Calculated properties

DFT (r2SCAN) gives NdSF [P4/nmm] a formation enthalpy of -3.36 eV per atom.
r2SCAN+U predicts that BaCuAsO<sub>4</sub>F [P2<sub>1</sub>2<sub>1</sub>2<sub>1</sub>] has a formation enthalpy of -2.16 eV per atom.
DFT (r2SCAN) predicts that BaZn<sub>2</sub>In intermetallic [R3m] has a formation enthalpy of -0.29 eV per atom.
AM05 gives Hg<sub>2</sub>Cd<sub>2</sub>S<sub>3</sub>Se [Pmm2] a formation enthalpy of -0.36 eV per atom.
r2SCAN+rVV10 gives mercury tin bromide (Hg<sub>2</sub>SnBr<sub>2</sub>) [R-3m] a formation enthalpy of -0.36 eV per atom.
DFT (r2SCAN) gives iridium phosphide (IrP<sub>4</sub>) [P2<sub>1</sub>/c] a formation enthalpy of -0.49 eV per atom.
MS2 gives Li4CuBr5 [R3m] (remark: doubtful: it includes the strain energy of another functional's geometry) a formation enthalpy of -1.39 eV per atom.
TM gives Hg<sub>2</sub>Pb<sub>3</sub>S<sub>2</sub>Te<sub>3</sub> [Cm] (remark: doubtful: it includes the strain energy of another functional's geometry) a formation enthalpy of -0.27 eV per atom.
r2SCAN+D4 predicts that Bi3Sb [R3m] has a formation enthalpy of 0.00 eV per atom.
DFT (r2SCAN) gives a random solid solution of HfSe<sub>0.125</sub>O<sub>1.875</sub> [P2<sub>1</sub>/c] a formation enthalpy of -3.54 eV per atom.
r2SCAN+rVV10 gives Ti<sub>2</sub>WAl intermetallic [P4/mmm] a formation enthalpy of -0.30 eV per atom.
DFT (r2SCAN) predicts that cobalt germanide (CoGe<sub>3</sub>) [Cmce] has a formation enthalpy of 0.09 eV per atom.
r2SCAN+U predicts that a random solid solution of YAl<sub>0.5</sub>V<sub>0.5</sub>O<sub>3</sub> [Pnma] has a formation enthalpy of -3.50 eV per atom.
DFT (r2SCAN) gives strontium niobium vanadium oxide (SrNbVO<sub>6</sub>) [P-1] a formation enthalpy of -2.98 eV per atom.
DFT (r2SCAN) gives calcium nickel silicide (CaNiSi<sub>2</sub>) [P6<sub>3</sub>/mmc] a formation enthalpy of -0.60 eV per atom.
r2SCAN+U+rVV10 predicts that monoclinic CrCl<sub>3</sub> has a formation enthalpy of -1.43 eV per atom. In experiments on it, the formation enthalpy is -136.2 kcal/mol (violet form).
DFT-PBEsol predicts that molybdenum tin oxide (Mo<sub>6</sub>Sn<sub>2</sub>O) [P-3m1] has a formation enthalpy of -0.05 eV per atom.
r2SCAN+rVV10 gives Tl6PbCl8 [R-3] a formation enthalpy of -1.23 eV per atom.
DFT (LDA) predicts that indium gallium aluminum phosphide (InGa<sub>2</sub>Al<sub>2</sub>P<sub>5</sub>) [I-4m2] has a formation enthalpy of -0.44 eV per atom.
hybrid DFT (HSE06) predicts that barium hafnium telluride (BaHfTe<sub>3</sub>) [R-3c] has a formation enthalpy of -1.31 eV per atom.
MACE-MPA-0 (machine-learned potential) predicts that Zr<sub>2</sub>ZnAl intermetallic [Amm2] has a formation enthalpy of -0.36 eV per atom.
PET-OMAD-S (machine-learned potential) gives ZrPdAg intermetallic [I4mm] a formation enthalpy of -0.48 eV per atom.
DFT (r2SCAN) gives yttrium lutetium nickel antimonide (YLuNi<sub>4</sub>Sb<sub>2</sub>) [P-3m1] (2 + 2 superlattice) a formation enthalpy of -0.62 eV per atom.
AM05 gives strontium rhodium cobalt silicide (Sr<sub>2</sub>RhCoSi<sub>2</sub>) [P-4m2] (remark: doubtful: it includes the strain energy of another functional's geometry) a formation enthalpy of -0.62 eV per atom.
DFT (LDA) gives calcium lanthanum yttrium nitride (Ca<sub>4</sub>LaYN<sub>4</sub>) [P2/m] (remark: doubtful: it includes the strain energy of another functional's geometry) a formation enthalpy of -1.32 eV per atom.
DFT (r2SCAN) predicts that K<sub>3</sub>AcB<sub>2</sub>O<sub>6</sub> [P-3m1] has a formation enthalpy of -2.63 eV per atom.
hybrid DFT (HSE06) predicts that Al<sub>2</sub>Ni<sub>4</sub>Hf<sub>4</sub>SbAs [I-4] has a formation enthalpy of -0.76 eV per atom.
r2SCAN+U predicts that francium potassium molybdenum fluoride (Fr<sub>2</sub>KMo<sub>3</sub>F<sub>12</sub>) [R-3m] has a formation enthalpy of -2.90 eV per atom.
DFT (LDA) predicts that BeK<sub>4</sub>AsP [R3m] (remark: doubtful: it includes the strain energy of another functional's geometry) has a formation enthalpy of -0.40 eV per atom.
DFT (r2SCAN) gives CrNi9Ge2 [P4/mmm] a formation enthalpy of -0.14 eV per atom.
DFT-PBEsol predicts that copper hafnium fluoride (CuHfF<sub>6</sub>) [R-3] has a formation enthalpy of -2.90 eV per atom.
DFT (r2SCAN) gives nickel cobalt silicide (Ni<sub>2</sub>CoSi) [P4/mmm] a formation enthalpy of -0.33 eV per atom.